{"formula": "Ca2HfIr3", "sg": "No. 194", "case": "(10-10)-oriented surface, thickness t = 4.9 Å", "xc": "HSE06", "D(E) averaged from about 0.2 eV below to about 0.2 eV above E_F [states/eV per atom]": 0.577}
{"formula": "HfRuFeGa", "sg": "No. 216", "xc": "HSE06", "D(E) averaged from about 0.2 eV below to about 0.2 eV above E_F [states/eV per atom]": 0.573, "spin polarization near E_F [%]": -88.45, "maximum atom-resolved spin moment [Bohr magnetons]": 1.951}
{"formula": "Au2ZrAl", "sg": "No. 123", "case": "lattice parameters set to Au2AgAl values", "xc": "HISS", "remark": "doubtful", "D(E) averaged from about 0.2 eV below to about 0.2 eV above E_F [states/eV per atom]": 0.508, "⟨v_F⟩ [10⁵ m/s]": 6.487}
{"formula": "LuMn2Sn2", "sg": "No. 139", "case": "-1.5% equibiaxial strain in (100)", "xc": "PBEsol", "remark": "not the ground state", "D(E) averaged from about 0.2 eV below to about 0.2 eV above E_F [states/eV per atom]": 1.020, "maximum atom-resolved spin moment [Bohr magnetons]": 3.059, "E_strain [meV per atom]": 2.250, "⟨σ_∥⟩ (tension positive) [GPa]": -1.251}
{"formula": "YNi4Ga2Al", "sg": "R-3m", "case": "(10-10) surface, 4.6 Å film", "xc": "r2SCAN", "D(E) averaged from about 0.2 eV below to about 0.2 eV above E_F [states/eV per atom]": 0.653}
{"formula": "Heusler VNi2Al", "xc": "BLYP", "D(E) averaged from about 0.2 eV below to about 0.2 eV above E_F [states/eV per atom]": 0.928, "⟨v_F⟩ [10⁵ m/s]": 2.370}
{"formula": "Pd4CuSn", "sg": "No. 12", "case": "(010)-oriented surface, thickness t = 12.9 Å", "xc": "SOGGA", "remark": "doubtful", "D(E) averaged from about 0.2 eV below to about 0.2 eV above E_F [states/eV per atom]": 0.434}
{"formula": "Ga5N3As2", "sg": "R3m", "case": "on the lattice of Ga5N3P2", "xc": "AM05", "D(E) averaged from about 0.2 eV below to about 0.2 eV above E_F [states/eV per atom]": 0.078}
{"formula": "K2Au", "sg": "No. 191", "xc": "r2SCAN", "D(E) averaged from about 0.2 eV below to about 0.2 eV above E_F [states/eV per atom]": 0.373, "⟨v_F⟩ [10⁵ m/s]": 6.449, "elastic modulus C11 [GPa]": 16.84, "elastic modulus C12 [GPa]": 22.31, "elastic modulus C13 [GPa]": 4.62, "elastic modulus C33 [GPa]": 28.77}
{"formula": "MnNi7", "sg": "No. 225", "xc": "PBEsol+SOC", "D(E) averaged from about 0.2 eV below to about 0.2 eV above E_F [states/eV per atom]": 1.231, "maximum atom-resolved spin moment [Bohr magnetons]": 3.223, "largest magnitude of the atomic orbital moment μ_L [Bohr magnetons]": 0.065}
{"formula": "TiAl5", "sg": "No. 65", "xc": "HSE06", "D(E) averaged from about 0.2 eV below to about 0.2 eV above E_F [states/eV per atom]": 0.550}
{"formula": "B2 CoFe", "xc": "WC", "D(E) averaged from about 0.2 eV below to about 0.2 eV above E_F [states/eV per atom]": 0.791, "⟨v_F⟩ [10⁵ m/s]": 3.750, "spin polarization near E_F [%]": -60.27, "maximum atom-resolved spin moment [Bohr magnetons]": 2.802, "experimental value": "ordered moment 3 μB (B2, for Fe, ordered alloy, approximate value, polarised neutron diffraction)"}
{"formula": "LaHf2Ga2", "sg": "No. 139", "xc": "r2SCAN", "D(E) averaged from about 0.2 eV below to about 0.2 eV above E_F [states/eV per atom]": 1.093, "Drude plasma energy ħω_p averaged over directions [eV]": 4.170, "in-plane Drude plasma frequency [eV]": 3.660, "ω_p ∥ c [eV]": 5.037, "(ρλ)_avg over directions [10⁻¹⁶ Ω m²]": 12.17, "basal-plane ρλ [10⁻¹⁶ Ω m²]": 13.95}
{"formula": "Zn4AuCu", "sg": "No. 123", "xc": "r²SCAN+rVV10", "D(E) averaged from about 0.2 eV below to about 0.2 eV above E_F [states/eV per atom]": 0.213}
{"formula": "AgCuPS4", "sg": "No. 82", "case": "+0.75% equibiaxial strain in (001)", "xc": "PBEsol", "remark": "doubtful: the average over energy may be far from the value at the Fermi level itself, and can even change the other way", "D(E) averaged from about 0.2 eV below to about 0.2 eV above E_F [states/eV per atom]": 0.635}
{"formula": "SrLaAg2As2", "sg": "No. 164", "case": "lattice parameters set to SrLaAg2Sb2 values", "xc": "optPBE-vdW", "D(E) averaged from about 0.2 eV below to about 0.2 eV above E_F [states/eV per atom]": 0.481}